Computed values

BaGa2Te4 (barium gallium telluride) (#66)
functional: AM05
volume of the conventional unit cell (28 atoms): 985.1 Å³

PbCdTe2 (lead cadmium telluride) (#227)
functional: PET-MAD-S 1.6 (machine-learned potential)
unit cell volume: 2013 Å³
number of formula units Z: 16

BaV(BO3)2 (#148)
functional: DFT-r2SCAN
volume of the conventional unit cell (hexagonal axes, Z = 3): 353.7 Å³

InGa2AlSb2As2 (Amm2)
functional: DFT-PBEsol
cell volume: 432.7 Å³
number of formula units Z: 2